| crystal | space group | method | result |
|---|---|---|---|
| ScS | P-6m2, hexagonal | GGA-PBEsol | frequency of the lowest Γ-point optical mode (negative values denote imaginary frequencies) 296.9 cm^-1; average linear CTE at 300 K 10.45 ppm/°C; linear thermal expansivity normal to the c-axis at 300 K 10.96 ppm/°C; linear expansion coefficient α_∥c at 300 K 9.441 ppm/°C; overall Grueneisen parameter (T = 300 K) 1.491; C_p(300 K) 47.06 J/(mol K) |
| Ti3Cu | Pm-3n | PET-OMAD-S (machine-learned potential) | frequency of the lowest Γ-point optical mode (negative values denote imaginary frequencies) 137.1 cm^-1; average linear CTE at 300 K 11.93 ppm/°C; overall Grueneisen parameter (T = 300 K) 1.541; C_p(300 K) 95.88 J/(mol K); entropy at 298.15 K 129.12 J/(mol K) |
| MgIn2GeN4 | I-42m, tetragonal | GGA-PBEsol | frequency of the lowest Γ-point optical mode (negative values denote imaginary frequencies) 138.1 cm^-1; average linear CTE at 300 K 4.114 ppm/°C; overall Grueneisen parameter (T = 300 K) 0.780; C_p(300 K) 148.88 J/(mol K); entropy at 298.15 K 151.04 J/(mol K) |
| CaMgSn | Pnma | r²SCAN | frequency of the lowest Γ-point optical mode (negative values denote imaginary frequencies) 66.98 cm^-1; average linear CTE at 300 K 15.37 ppm/°C; overall Grueneisen parameter (T = 300 K) 1.393; C_p(300 K) 72.75 J/(mol K); entropy at 298.15 K 106.41 J/(mol K) |